Crystal & Symmetry & Method & Remark & Result \\
\hline
Zn$_{3}$PI$_{3}$ & Pm & r2SCAN & - & conventional cell volume (Z = 1) 210.4 Å³ \\
trirutile zinc tantalate & - & PBEsol & - & conventional cell volume (Z = 2) 205.8 Å³ \\
Fe$_{8}$Co$_{2}$InSn & I4/mmm & HSE06 & doubtful: it relaxed to a cell whose proportions differ from the given one's by over 8% & conventional cell volume (Z = 2) 336.9 Å³; volume per atom 14.04 Å³ \\
Ba$_{4}$Sn$_{2}$Sb$_{5}$ & P2/m & PET-OMat-S (machine-learned potential) & - & conventional cell volume (11 atoms) 403.5 Å³; volume per atom 36.68 Å³ \\
BaIn$_{2}$ & Imma & MACE-MPA-0 (machine-learned potential) & - & conventional cell volume 396.4 Å³; number of atoms in the cell 12 \\
calcium thioaluminate & I422 & MACE-MPA-0+D3(BJ) (machine-learned potential) & - & conventional cell volume 294.8 Å³; number of atoms in the cell 14 \\
Ag2O & Fm-3m & PET-OMAD-S (machine-learned potential) & - & conventional cell volume (12 atoms) 178.9 Å³ \\
Mg$_{2}$Ni$_{3}$P & R-3m & PBE & - & conventional cell volume (hexagonal axes, 18 atoms) 234.0 Å³; volume per atom 13.00 Å³ \\
FeCo$_{7}$ & Pmmm & r2SCAN & - & conventional cell volume 87.47 Å³; number of atoms in the cell 8; volume per atom 10.93 Å³ \\
Rb$_{2}$CaZn$_{2}$Se$_{4}$ & C2/m & SevenNet-0 (machine-learned potential) & - & conventional cell volume (18 atoms) 524.5 Å³ \\
Ca$_{2}$SnS$_{4}$ & I-42m & r2SCAN+rVV10 & - & conventional cell volume 351.7 Å³; number of formula units Z 2 \\
RuNbO$_{4}$ & I4$_{1}$md & r2SCAN & - & conventional cell volume (Z = 4) 268.1 Å³ \\
Hf2InGa & P4/mmm & HISS & - & conventional cell volume 78.78 Å³; number of formula units Z 1 \\
B20 RhSn & - & PBEsol & doubtful: the pseudopotential, basis or grid may have caused an error & conventional cell volume (Z = 4) 142.5 Å³; volume per atom 17.82 Å³ \\
TiTaWCo$_{9}$ & P3m1 & EAM (force field) & - & conventional cell volume (Z = 1) 149.1 Å³ \\
V$_{4}$FeMo$_{3}$ & Fmmm & HSE06 & - & conventional cell volume (Z = 4) 431.9 Å³; volume per atom 13.50 Å³ \\
MgAg3Ga2 & P-3m1 & PBE & - & conventional cell volume (6 atoms) 108.2 Å³ \\
ErNi2Al3 & P6/mmm & BEEF-vdW & - & conventional cell volume (Z = 3) 285.7 Å³; volume per atom 15.87 Å³ \\
Cd2SSe & I41/amd & LDA & - & conventional cell volume 327.4 Å³; number of formula units Z 4 \\
Li$_{2}$BaAs$_{2}$ & I4/mmm & PBE & - & conventional cell volume 222.5 Å³; number of formula units Z 2; volume per atom 22.25 Å³ \\
Al$_{4}$PAsBiSb & Pm & PET-MAD-S 1.6 (machine-learned potential) & - & conventional cell volume 416.8 Å³; number of formula units Z 2 \\
In$_{2}$TeS & Ima2 & r2SCAN & - & conventional cell volume 477.5 Å³; number of formula units Z 4 \\
LiHfPtIn & F-43m & LDA & - & conventional cell volume 257.0 Å³; number of atoms in the cell 16 \\
Co$_{2}$Si$_{3}$Ge & Pn-3m & PBEsol & - & conventional cell volume 155.3 Å³; number of formula units Z 2 \\
Au$_{3}$Ag$_{2}$Cu$_{2}$Sn$_{2}$ & P3m1 & PBEsol & - & conventional cell volume 153.2 Å³; number of formula units Z 1 \\
gallium sesquisulfide & I4$_{1}$md & r2SCAN & - & conventional cell volume 489.8 Å³; number of formula units Z 4 \\
Ca$_{2}$Ir$_{2}$Pb & Immm & PBEsol & - & conventional cell volume 223.4 Å³; number of atoms in the cell 10 \\
BiSc$_{2}$AlTe$_{5}$ & Pm & r2SCAN+rVV10 & - & conventional cell volume 588.4 Å³; number of atoms in the cell 18 \\
InCu$_{5}$ & P-3m1 & MACE-MPA-0 (machine-learned potential) & - & conventional cell volume 85.78 Å³; number of formula units Z 1 \\
Sc$_{5}$Sb$_{4}$S & I4/m & SOGGA & - & conventional cell volume 455.0 Å³; number of formula units Z 2; volume per atom 22.75 Å³ \\
MoSnTe$_{4}$ & P3m1 & rVV10 & - & conventional cell volume (6 atoms) 179.5 Å³ \\
Cs$_{2}$NaLiTe$_{2}$ & P-4m2 & PBEsol & - & conventional cell volume 220.7 Å³; number of formula units Z 1 \\